First-principles data

According to r2SCAN, CsMnBr3 (cesium manganese bromide) (No. 194) has a total magnetic moment of 0.00 μB per formula unit.
According to r2SCAN+rVV10, PdGaOsAsTe2 (No. 14) has a total magnetic moment of 0.00 μB per formula unit.
According to revPBE, Ba2Mn3As2O2 (No. 119) (remark: another spin order may be lower) has a total magnetic moment of 4.39 μB per formula unit.
According to r2SCAN+rVV10, VGa3Sb4 (No. 215) has a total magnetic moment of 0.00 μB per formula unit.
At the r2SCAN level, Sr2YAlO5 (No. 69) shows a total magnetic moment of 0.00 μB per formula unit.
At the PBEsol level, hexagonal InFeO3 (No. 194) (remark: other calculations of this phase find no net moment) shows a total magnetic moment of 4.51 μB per formula unit.
At the rev-vdW-DF2 level, CuBr3 (No. 152) shows a total magnetic moment of 0.00 μB per formula unit.
At the r2SCAN level, Ra3SrSi2O8 (No. 15) shows a total magnetic moment of 0.00 μB per formula unit.